* orthorhombic VWN$_2$ (space group Imm2): r2SCAN unit-cell volume 74.92 Å³, number of formula units Z 2
* monoclinic Pt$_4$TeS$_3$Se$_4$ (space group Cm): HSE06+D3(BJ) (remark: doubtful: it relaxed to a cell whose proportions differ from the given one's by over 8%) unit cell volume 453.0 Å³, number of formula units Z 2
* monoclinic P$_2$Te$_2$S$_9$ (space group Cc): r2SCAN+rVV10 unit cell volume 1261 Å³, number of atoms in the cell 52
* trigonal Mo$_3$S$_2$Te$_4$ (space group P3m1): r2SCAN+D3(BJ) unit-cell volume (9 atoms) 209.8 Å³
* intermetallic HoFe3Zn2 (space group P6/mmm): r2SCAN conventional cell volume 92.23 Å³, number of formula units Z 1
* cubic Ni$_2$AlO$_4$ (space group Fd$\bar{3}$m): MACE-MPA-0 (machine-learned potential) unit cell volume (56 atoms) 551.6 Å³
* tetragonal BaAgGaSn$_2$ (space group I4mm): HSE06 unit cell volume (10 atoms) 266.6 Å³
* tetragonal InSb (space group P4$_2$/mnm): LDA unit cell volume (8 atoms) 280.5 Å³, volume per atom 35.06 Å³
* La4Y2SnSiC2 (space group I4/mmm): HISS volume of the conventional unit cell 523.1 Å³, number of formula units Z 2
* Cd2SiO4 (space group I-42d): r2SCAN unit-cell volume 387.2 Å³, number of formula units Z 4, volume per atom 13.83 Å³
* antifluorite K$_2$ReCl$_6$: r2SCAN+rVV10 cell volume V 921.2 Å³, number of atoms in the cell 36
* LaZn2HgSi (space group Fmm2): r2SCAN+SOC unit-cell volume 404.2 Å³, number of formula units Z 4
* rhombohedral GaInAsSb (space group R3m): PBE cell volume (hexagonal axes) 359.3 Å³, number of atoms in the cell 12
* tetragonal LiNiO$_2$ (space group I4$_1$/amd): MACE-MPA-0 (machine-learned potential) conventional cell volume (16 atoms) 141.5 Å³
* triclinic Fe$_2$VO$_3$F$_3$ (space group P1): r2SCAN+U unit cell volume (Z = 1) 96.93 Å³
* triclinic Ta$_3$NbRu$_2$ (space group P$\bar{1}$): MACE-MPA-0 (machine-learned potential) unit-cell volume 199.4 Å³, number of formula units Z 2, volume per atom 16.62 Å³
* orthorhombic Hf$_3$VO$_8$ (space group Pmmm): PBEsol volume of the unit cell (Z = 1) 121.3 Å³
* LiC2Se2 (space group C2/m): PBEsol unit-cell volume 406.5 Å³, number of formula units Z 4
* tetragonal RbCoZnP$_2$ (space group I$\bar{4}$m2): r2SCAN conventional cell volume 212.2 Å³, number of atoms in the cell 10
* covellite CuS (space group P63/mmc): revPBE unit cell volume (12 atoms) 212.8 Å³
* monoclinic Ag$_{12}$Zn$_{12}$In$_{11}$RuSe$_{36}$ (space group Cm): r2SCAN+rVV10 unit cell volume (Z = 2) 3678 Å³
* monoclinic Ga$_2$NAs (space group Cm): PBEsol unit cell volume (24 atoms) 394.5 Å³
* tetragonal PtAuGa$_4$ (space group P4/mmm): r2SCAN unit cell volume (6 atoms) 108.9 Å³, volume per atom 18.15 Å³
* Hg3SbO2F6 (space group R-3m): r2SCAN+rVV10 unit-cell volume (hexagonal axes) 569.9 Å³, number of atoms in the cell 36